Calculated properties

GaMg₂La (Cmcm, No. 63) by DFT (r2SCAN) -> Mg quadrupolar coupling magnitude 1.91 MHz, highest NQR transition frequency for Mg 0.541 MHz, gallium electric field gradient (V_zz) 5.30 ×10²¹ V/m², asymmetry parameter of the electric field gradient at Ga 0.65, Ga quadrupolar coupling magnitude 21.9 MHz, highest NQR transition frequency for Ga 11.7 MHz
Pt₃Pd₂Sb₂ (C2/m, No. 12) by DFT (r2SCAN) -> Sb quadrupolar coupling magnitude 37.9 MHz, highest NQR transition frequency for Sb 10.9 MHz
Ti₂PuBaO₆ (P4/mmm, No. 123) by r2SCAN+U -> Ti quadrupolar coupling magnitude 6.41 MHz, highest NQR transition frequency for Ti 1.37 MHz
BiBa₄Se₂ (I4₁/amd, No. 141) by r2SCAN+rVV10 -> Bi quadrupolar coupling magnitude 44.7 MHz, highest NQR transition frequency for Bi 7.46 MHz, selenium electric field gradient (V_zz) -3.51 ×10²¹ V/m², asymmetry parameter of the electric field gradient at Se 0.10
IrVTi₂ (P4₂/mmc, No. 131) by DFT (r2SCAN) -> V quadrupolar coupling magnitude 1.93 MHz, highest NQR transition frequency for V 0.414 MHz
PuBiBa₂O₆ (C2/m, No. 12) by r2SCAN+U -> Bi quadrupolar coupling magnitude 18.9 MHz, highest NQR transition frequency for Bi 3.15 MHz
Co₂ThSi₂ (I4/mmm, No. 139) by DFT (r2SCAN) -> Co quadrupolar coupling magnitude 29.5 MHz, highest NQR transition frequency for Co 6.33 MHz, silicon electric field gradient (V_zz) 2.94 ×10²¹ V/m², asymmetry parameter of the electric field gradient at Si 0.00
Mg2Pd3Ga2 (C2/m) by DFT (r2SCAN) -> Ga quadrupolar coupling magnitude 35.3 MHz, highest NQR transition frequency for Ga 17.7 MHz
SrPdBi (Pnma) by r2SCAN+rVV10 -> Pd quadrupolar coupling magnitude 54.0 MHz, highest NQR transition frequency for Pd 15.8 MHz, bismuth electric field gradient (V_zz) 25.3 ×10²¹ V/m², asymmetry parameter of the electric field gradient at Bi 0.27, Bi quadrupolar coupling magnitude 258 MHz, highest NQR transition frequency for Bi 42.8 MHz
SnZn₂AuSr (I4mm, No. 107) by DFT (r2SCAN) -> Zn quadrupolar coupling magnitude 2.33 MHz, highest NQR transition frequency for Zn 0.646 MHz, tin electric field gradient (V_zz) 11.0 ×10²¹ V/m², asymmetry parameter of the electric field gradient at Sn 0.00
Os₇Sc₄Ge₆ (Im3̄m, No. 229) by DFT (r2SCAN) -> Ge quadrupolar coupling magnitude 14.8 MHz, highest NQR transition frequency for Ge 2.47 MHz
Al₂Pd₃Sc (P4/mmm, No. 123) by DFT (r2SCAN) -> Al quadrupolar coupling magnitude 0.840 MHz, highest NQR transition frequency for Al 0.252 MHz
AlBiS₃ (P2₁/c, No. 14) by r2SCAN+rVV10 -> Al quadrupolar coupling magnitude 5.79 MHz, highest NQR transition frequency for Al 1.54 MHz
Cu2NiSn3S8 (R-3m) by DFT (r2SCAN) -> Ni quadrupolar coupling magnitude 0.791 MHz, highest NQR transition frequency for Ni 0.397 MHz, tin electric field gradient (V_zz) 4.63 ×10²¹ V/m², asymmetry parameter of the electric field gradient at Sn 0.47
NiCa₂SbO₆ (P2₁/m, No. 11) by r2SCAN+U -> Sb quadrupolar coupling magnitude 138 MHz, highest NQR transition frequency for Sb 37.5 MHz
Au₃LaBa (Cmcm, No. 63) by DFT (r2SCAN) -> La quadrupolar coupling magnitude 12.9 MHz, highest NQR transition frequency for La 2.64 MHz
Co₆Hf₃Si₂ (Im3̄m, No. 229) by DFT (r2SCAN) -> Co quadrupolar coupling magnitude 23.1 MHz, highest NQR transition frequency for Co 4.41 MHz, silicon electric field gradient (V_zz) 2.98 ×10²¹ V/m², asymmetry parameter of the electric field gradient at Si 0.00
C8H16N2NiS2 (C2/c) by r2SCAN+rVV10 -> Ni quadrupolar coupling magnitude 58.4 MHz, highest NQR transition frequency for Ni 29.3 MHz, sulfur electric field gradient (V_zz) 20.3 ×10²¹ V/m², asymmetry parameter of the electric field gradient at S 0.72, S quadrupolar coupling magnitude 34.1 MHz, highest NQR transition frequency for S 18.5 MHz
Bi₂TmO₄Cl (P4/mmm, No. 123) by DFT (r2SCAN) -> O quadrupolar coupling magnitude 3.79 MHz, highest NQR transition frequency for O 1.01 MHz
AlSc₂Li₃S₆ (C2/m, No. 12) by DFT (r2SCAN) -> Al quadrupolar coupling magnitude 1.09 MHz, highest NQR transition frequency for Al 0.318 MHz
KNaCdO2 (C2/c) by DFT (r2SCAN) -> Na quadrupolar coupling magnitude 4.38 MHz, highest NQR transition frequency for Na 2.23 MHz, cadmium electric field gradient (V_zz) -9.06 ×10²¹ V/m², asymmetry parameter of the electric field gradient at Cd 0.79, oxygen electric field gradient (V_zz) -4.18 ×10²¹ V/m², asymmetry parameter of the electric field gradient at O 0.09
Ti2InS (R3m) by DFT (r2SCAN) -> S quadrupolar coupling magnitude 0.494 MHz, highest NQR transition frequency for S 0.247 MHz
Na₂GeBr₄ (Pbam, No. 55) by r2SCAN+rVV10 -> Ge quadrupolar coupling magnitude 8.48 MHz, highest NQR transition frequency for Ge 1.39 MHz
SrMgPt (Pnma) by DFT (r2SCAN) -> Mg quadrupolar coupling magnitude 0.382 MHz, highest NQR transition frequency for Mg 0.113 MHz